Computed values

crystal & symmetry & system & method & surface ionization energy [eV] \\
\hline
double perovskite Ba2MgUO6 & - & (100) surface, ending in MgUO4 over Ba2O2, from the bulk band edges & HSE06 & 5.51 \\
InYI$_6$ & #5 & sheet, 1L nanosheet & rVV10 & 6.45 \\